Simulation summary

Within optB88-vdW, BaSrCa2N8 [#3] is found to have a unit-cell volume (12 atoms) of 181.1 Å³. Within vdW-DF2, Ta4SiC2As [#187] is found to have a unit-cell volume (Z = 1) of 120.4 Å³. Within r²SCAN, YTaSb [#129] is found to have a unit-cell volume (Z = 2) of 139.0 Å³. Within GGA-PBEsol, Ag3In2 [#164] is found to have a unit-cell volume (Z = 1) of 102.4 Å³ and a volume per atom of 20.47 Å³. Hf3ZrBi2P2 [#156] was studied in AM05, where its unit-cell volume (8 atoms) equals 167.8 Å³. cubic perovskite CsPbCl3 was studied in PBEsol+D3(BJ), where its unit-cell volume equals 173.7 Å³ and its number of formula units Z equals 1. Within GGA-PBEsol, GeSi5N8 [#82] is found to have a unit-cell volume (28 atoms) of 276.8 Å³ and a volume per atom of 9.886 Å³. Within BLYP, hcp Rh [#194] is found to have a unit-cell volume (2 atoms) of 29.93 Å³ and a volume per atom of 14.96 Å³. CuAg2C3N3S3 [#8] was studied in PET-OMAD-S (machine-learned potential), where its unit-cell volume equals 474.0 Å³ and its number of formula units Z equals 2. Ni16Ti7GeO32 [P-43m] was studied in HSE06, where its unit-cell volume (Z = 1) equals 575.7 Å³. chalcopyrite CuGaS2 [I-42d] was studied in r²SCAN, where its unit-cell volume (Z = 4) equals 297.4 Å³. K2LaBiS4 [#10] was studied in r2SCAN+rVV10, where its unit-cell volume (8 atoms) equals 221.8 Å³. PrCoInSn3 [#65] was studied in GGA-PBE, where its unit-cell volume equals 588.2 Å³ and its number of atoms in the cell equals 24. Within PET-OMAD-S (machine-learned potential), NbN [#109] is found to have a unit-cell volume of 85.43 Å³ and a number of formula units Z of 4. Within revPBE+D3(BJ), TeSe [#186] (remark: doubtful: it relaxed to a cell whose proportions differ from the given one's by over 8%) is found to have a unit-cell volume of 162.0 Å³, a number of formula units Z of 2 and a volume per atom of 40.49 Å³. Within r2SCAN+U, rhodonite (MnSiO3) [P-1] is found to have a unit-cell volume (50 atoms) of 582.5 Å³ and a volume per atom of 11.65 Å³. c-Na3SbS4 was studied in LAK, where its unit-cell volume equals 375.4 Å³ and its number of formula units Z equals 2. Ag3AsSe4 [P-43m] was studied in MS2, where its unit-cell volume (Z = 1) equals 206.4 Å³. SiGe [#187] was studied in PET-OMAD-S (machine-learned potential), where its unit-cell volume equals 84.88 Å³ and its number of formula units Z equals 2. SrNiIn3 [#42] was studied in HSEsol, where its unit-cell volume equals 471.7 Å³ and its number of formula units Z equals 4. Co2Nb2O7 [#12] was studied in r2SCAN+U, where its unit-cell volume (Z = 2) equals 294.1 Å³. Within PET-OMat-S (machine-learned potential), TiNiAl2 [#63] is found to have a unit-cell volume (16 atoms) of 233.3 Å³. defect chalcopyrite HgIn2Te4 was studied in revPBE, where its unit-cell volume (14 atoms) equals 548.0 Å³ and its volume per atom equals 39.14 Å³. Within r²SCAN, A-site-ordered perovskite NdCu3Fe4O12 is found to have a unit-cell volume of 392.0 Å³ and a number of formula units Z of 2. Within LAK, L12 PdCu3 [#221] is found to have a unit-cell volume (4 atoms) of 53.41 Å³. CBrF3 [#36] was studied in rev-vdW-DF2, where its unit-cell volume (20 atoms) equals 344.5 Å³. Within GGA-PBEsol, In2Al4PAs5 [#8] is found to have a unit-cell volume of 577.8 Å³, a number of formula units Z of 2 and a volume per atom of 24.08 Å³. MoIrCuAl3 [#10] was studied in r²SCAN, where its unit-cell volume equals 102.6 Å³, its number of formula units Z equals 1 and its volume per atom equals 17.11 Å³. K3AgCr2O8 [P-3m1] was studied in r2SCAN+rVV10, where its unit-cell volume (14 atoms) equals 214.3 Å³ and its volume per atom equals 15.31 Å³. AuAg [#227] was studied in r²SCAN, where its unit-cell volume (Z = 16) equals 556.2 Å³. Within r²SCAN, TaRuCoPt [#10] is found to have a unit-cell volume of 55.68 Å³ and a number of atoms in the cell of 4. Within PBEsol+D3, Ga2SiTe [#122] is found to have a unit-cell volume (16 atoms) of 405.2 Å³.